compound	symmetry	functional	unit cell volume (11 atoms) [Å³]
Sr3Ni2Cu2As4	P-3m1	r2SCAN meta-GGA	230.7